Calculated properties

Calculations on the (110) face of Ir2RuW3 (P4/mmm) (7.8 Å slab) with r2SCAN+SOC yield a near-Fermi-level density of states (DOS, window half-width ≈ 0.2 eV) of 0.937 states/eV per atom.
With GAM, we obtain for GaAs (I4mm) a near-Fermi-level density of states (DOS, window half-width ≈ 0.2 eV) of 0.446 states/eV per atom, an average vF of 7.757 10⁵ m/s, a direction-averaged Drude plasma frequency of 6.093 eV, an ωp (basal plane) of 7.325 eV, a c-axis Drude plasma frequency of 2.016 eV and an orientation-averaged ρλ product of 12.19 10⁻¹⁶ Ω m².
With DFT-HSE06, we obtain for CuAg2Mg (I4/mmm) (-2.4% (110) biaxial strain) a near-Fermi-level density of states (DOS, window half-width ≈ 0.2 eV) of 0.242 states/eV per atom, an average vF of 14.87 10⁵ m/s, an E_strain of 8.663 meV per atom and a ⟨σ∥⟩ (tension positive) of -3.442 GPa.
With WC, we obtain for In2Au2ZrScMg2 (P-4m2) a near-Fermi-level density of states (DOS, window half-width ≈ 0.2 eV) of 0.357 states/eV per atom.